Computed values

- SrGeS3 (space group R32): PBE cell volume (hexagonal axes) 731.4 Å³, number of formula units Z 6
- TaMo3 (space group Immm): PET-OMAD-S (machine-learned potential) cell volume 126.4 Å³, number of atoms in the cell 8
- CaLaRh2Sn4 (space group P-1): PET-OMat-S (machine-learned potential) cell volume (16 atoms) 375.4 Å³, volume per atom 23.47 Å³
- LiMgPdSn-type MnFeCoGa: MACE-MPA-0 (machine-learned potential) cell volume (16 atoms) 190.0 Å³, volume per atom 11.88 Å³
- Nb3Ru4Pt (space group I4/mmm): PET-OMat-S (machine-learned potential) cell volume (Z = 2) 253.6 Å³, volume per atom 15.85 Å³
- LaZnGa (space group Imm2): r2SCAN cell volume (12 atoms) 270.0 Å³
- Pt2Te3 (space group R-3m): optB86b-vdW cell volume (hexagonal axes) 723.9 Å³, number of atoms in the cell 30
- cubic elpasolite Cs2NaYF6: PBE cell volume (Z = 4) 778.6 Å³
- In2B2Sb3As (space group P3m1): rev-vdW-DF2 cell volume 197.3 Å³, number of atoms in the cell 8, volume per atom 24.67 Å³
- YAgGe (space group P-62m): PBE cell volume (9 atoms) 189.7 Å³
- SnO (space group R3): r2SCAN+rVV10 cell volume (hexagonal axes, 48 atoms) 879.4 Å³
- GaAlHfS5 (space group P-3m1): r2SCAN+rVV10 cell volume 335.0 Å³, number of formula units Z 2